First-principles data

Task: estimate the r2SCAN meta-GGA result for the Hf-Ag-Zn compound HfAg4Zn5 (P4/mmm).
Answer: permittivity at 633 nm (ε1) -14 and permittivity at 633 nm (ε2) 7.3

Q: What does r2SCAN meta-GGA give for scandium rhodium silicide (Sc2Rh3Si) (R-3m)?
A: The permittivity at 633 nm (ε1) is -0.23 and the permittivity at 633 nm (ε2) is 29.

Q: What does r2SCAN meta-GGA give for HfNiSi (Pnma)?
A: The permittivity at 633 nm (ε1) is 2.4 and the permittivity at 633 nm (ε2) is 23.

Task: estimate the r2SCAN+rVV10 result for strontium calcium fluoride (SrCa2F) (Fd-3m).
Answer: permittivity at 633 nm (ε1) -4.3 and permittivity at 633 nm (ε2) 4.7

Task: estimate the r2SCAN+rVV10 result for Ag3SF6 (Cmc2_1).
Answer: permittivity at 633 nm (ε1) 5.4 and permittivity at 633 nm (ε2) 0.17

Task: estimate the r2SCAN meta-GGA result for the La-Ag-Zn compound LaAgZn3 (P6_3/mmc).
Answer: permittivity at 633 nm (ε1) -7.7 and permittivity at 633 nm (ε2) 17

Q: What does r2SCAN meta-GGA give for the Pd-Pt-In compound Pd12PtIn3 (P4/mmm)?
A: The permittivity at 633 nm (ε1) is -8.2 and the permittivity at 633 nm (ε2) is 18.

Task: estimate the r2SCAN meta-GGA result for the Ru-Ga-Sn compound Ru2GaSn (Fm-3m).
Answer: permittivity at 633 nm (ε1) 9.5 and permittivity at 633 nm (ε2) 12

Q: What does r2SCAN meta-GGA give for the Ca-Rh-Ag compound Ca4Rh2Ag (I4/mmm)?
A: The permittivity at 633 nm (ε1) is -6.1 and the permittivity at 633 nm (ε2) is 11.

Q: What does r2SCAN meta-GGA give for Y5RhPd4 (P4/mmm)?
A: The permittivity at 633 nm (ε1) is -5.4 and the permittivity at 633 nm (ε2) is 8.7.

Task: estimate the r2SCAN meta-GGA result for Sc2SbSe (R-3m).
Answer: permittivity at 633 nm (ε1) 4.5 and permittivity at 633 nm (ε2) 8.6

Task: estimate the r2SCAN meta-GGA result for the Nb-Co-In compound NbCo4In (F-43m).
Answer: permittivity at 633 nm (ε1) -1.4 and permittivity at 633 nm (ε2) 23